Computed values

PBEsol on HSE06 bands+SOC run on GaAl₂BP₄ (#25), under 3 GPa pressure finished: directionally averaged hole mobility at 300 K = 327.6 cm²/(V s)
DFT (PBEsol) run on SrAl₂O₄ (#40) finished: average electron effective mass = 0.42 m0
r2SCAN meta-GGA run on ZrPd₂Al₅ (#139) finished: wavelength of the reflectance dip = 400 nm, reflectance at the dip = 48 %
r2SCAN meta-GGA run on Cu₂ZnGeTe₂S₂ (#5) finished: Frohlich coupling strength for holes = 0.292, binding energy of the hole polaron = 8.6 meV, effective mass of the hole polaron = 0.85 m0, average ħω_LO = 29 meV
DFT (PBEsol) run on Pt₂NiIrAl₆ (#156) finished: volume per atom = 15.3 A^3/atom
r2SCAN meta-GGA run on MgZn2BeO4 (I-42m) (remark: signs depend on the cell's orientation) finished: Pockels coefficient r63 = -1.70 pm/V, Pockels coefficient r41 = -1.51 pm/V
r²SCAN+U run on Ra3Mn2O8 (R-3m) finished: minimum Mn–O interatomic distance = 1.67 angstrom, minimum Ra–O interatomic distance = 2.72 angstrom
MACE-MPA-0 (machine-learned potential) run on Mg₆NbV₂Pb₃ (#12) finished: minimum optical phonon frequency ω_min at the Γ point (imaginary modes negative) = 46.85 cm⁻¹
r²SCAN+rVV10 with HSE06 band edges run on Cd₃SeS₂ (#43), S-on-Cd antisite, Wyckoff site 16b, x = 0.01, y = 0.08, z = 0.5 finished: FWHM at 300 K of the luminescence from electron capture by a centre of charge +1 = 0.45 eV
r2SCAN meta-GGA run on LaGa₆Al (#123), ε_[110] = +3%, uniaxial finished: mean lateral strain ε_lat = -1.309 %
r2SCAN meta-GGA run on Mg₃MnScN₄ (#11) finished: density ρ = 3.55 g/cc, decomposition energy ΔEd (compound minus competing phases) = 84 meV atom⁻¹, atomization energy per atom = 4.58 eV atom⁻¹, density of states at the Fermi level = 0.07 per eV per atom
r²SCAN+D3(BJ) run on Sr₂GeO₄ (#40) finished: total-energy difference E − E_P21/c = 61.86 meV atom⁻¹